At the r2SCAN level, Al4Ga3V2 in C2/m, no. 12 (remark: metallic, and in good metals electrons carry most of the heat) shows a ratio of bulk modulus to shear modulus of 1.92, a speed of sound (longitudinal) of 6.23 km s⁻¹, a vt of 3.45 km s⁻¹, a Debye sound velocity vD of 3.85 km s⁻¹, a T_Debye of 468 K and a minimum lattice thermal conductivity κ_min of 1.2 W/(m K).
According to r²SCAN+D4, CdGeLi2 in Fm-3m, no. 225 has a mass density of 5.15 g/cm3, a decomposition energy ΔEd (compound minus competing phases) of 69 meV atom⁻¹ and a density of states at the Fermi level of 0.31 per eV per atom.
According to r²SCAN+rVV10, Br8Cd2Cs3In in P-3m1, no. 164 has a volume of 39.9 Å^3/atom.
According to PET-OMat-S (machine-learned potential), Cr2Se4Ti in C2/m, no. 12 has a volume of 20.0 Å^3/atom.